Crystal, Symmetry, Theory, net magnetization [μB per atom]
TcRhGa2, Fm-3m, r2SCAN, 0.00
Be3FeTc2, P6_3/mmc, r2SCAN, 0.00
Sr2ScTaO6, P21/c, r2SCAN, 0.00
Nb4Zr, P4/nmm, r2SCAN+rVV10, 0.00
ScLiH, P4/nmm, r2SCAN, 0.00
Zr8Mo4O16(PO5)(PO4)7, P1, r2SCAN+U, 0.00
CeHSe, P6_3/mmc, PBE, 0.33
Cu3LuSe3, R-3, r2SCAN, 0.00